Computed values

At the SevenNet-l3i5 (machine-learned potential) level, CaMnF6 in #148 (-3% strain applied along the [0001] axis) shows a lowest optical phonon at the zone centre (negative if imaginary) of 43.31 cm⁻¹.
At the r2SCAN level, Hf5Hg3N3 in #186 shows a bulk modulus of 160 GPa.
At the r2SCAN level, CoSnS in #31 shows a mean Bader basin volume (Co) of 11.6 Å³, a mean Bader basin volume (Sn) of 20.1 Å³ and a mean Bader basin volume (S) of 18.3 Å³.
According to PBEsol, iron palladium (FePd) in #141 (-0.5% biaxial strain parallel to (001)) (remark: without LO-TO splitting) has a highest zone-center phonon frequency of 231 cm-1.
At the WC level, FeTaF6 in #225 (+2% strain applied along the [001] axis) shows a net magnetic moment of 0.38 μB/atom.
According to HSE06, CoMn(PO4)2 in #1 has a calculated band gap of 2.09 eV.
According to PET-MAD-S 1.6+D3(BJ) (machine-learned potential), Ba6S5 in #12 has a shear modulus (Hill average) of 22.73 GPa, a Young's modulus (Hill average) of 57.53 GPa, a Poisson's ratio (Hill average) of 0.265, a longitudinal speed of sound in a polycrystal of 4.097 km/s, a transverse speed of sound in a polycrystal of 2.316 km/s and an elastic Debye temperature of 234.3 K.
According to HSE06, AgPbZrVO6 in R3m has a calculated least direct gap of 3.21 eV.
According to r2SCAN+rVV10, In2SbAs in I-42d (remark: without LO-TO splitting) has a highest zone-center phonon frequency of 216 cm-1.
When CdSeO4 (phase not stated) is measured, the formation enthalpy is -151.3 kcal/mol (298 K). At the PBEsol level, cadmium selenate (CdSeO4) in #31 shows a formation energy of -0.90 eV/atom.
At the r2SCAN level, Ba4GeP4 in #218 shows a volume of 31.7 Å³/atom.
According to PBEsol, RuNiCoGa in #216 has a density of states within about 0.2 eV of the Fermi level of 1.018 states/eV per atom, a mean Fermi velocity of 1.949 10⁵ m/s, a spin polarisation near the Fermi level of 15.37 % and a largest spin moment on one atom of 1.114 μB.
According to r2SCAN, Sr3Pt4Ga4 in Immm has an interband ε2 (3 eV) of 7.3 and an interband ε2 (5 eV) of 3.9.
According to r2SCAN, HfTa14Nb in #65 has an elastic constant (C44) of 52.6 GPa, an elastic constant (C55) of 66.0 GPa and an elastic constant (C66) of 72.6 GPa.
According to r2SCAN, Ca5Ni9P7 in #174 has a states at the Fermi level per eV per atom of its element (Ca 3d) of 0.20, a states at the Fermi level per eV per atom of its element (Ni 3d) of 0.82 and a states at the Fermi level per eV per atom of its element (P 3p) of 0.46.
According to PBE0, a pair made of substitutional Y on the Hf site and substitutional In on the Hf site in monoclinic hafnium(IV) oxide in #14 (remark: the host may rearrange around In_Hf–Y_Hf(0)) has a transition level above valence band (0/-2) of 1.56 eV.
According to DD-RSH-CAM, CsLiHgTe2 in #119 has a calculated widest gap near the Fermi level of 1.809 eV and a calculated gap between filled and empty levels of 1.809 eV.
According to r2SCAN, EuSn3 in Pm-3m has a states at Fermi level with spin-orbit coupling of 0.32 per eV per atom.
According to PBEsol, In2Al4P3Sb3 in #156 (-2% biaxial strain parallel to (0001)) has a volume of 25.4 Å³/atom.
According to r2SCAN, the (001) Ti2Cu3 surface in #139 (terminated by Cu over Ti) has a work function of 4.25 eV.
At the r2SCAN+rVV10 level, Bi3Te4 in #166 shows a unscreened plasma energy of free electrons of 3.68 eV, a least unscreened plasma energy over polarisations of 2.57 eV, a lowest plasmon of 6.12 eV, a sunlight absorbed by an opaque piece of 35 %, a daylight through a 10 nm film of 7 % and a width of hyperbolic range of 0.00 eV.
According to r2SCAN, BaIrCu2 in #166 has a mean interband ε2 from 800 to 2500 nm of 23.
According to HSE06, PbIn2O5 in #63 has a calculated band gap of 1.69 eV.
According to HSE06, C20H22B2N2O14 in #2 has a calculated band gap of 3.63 eV.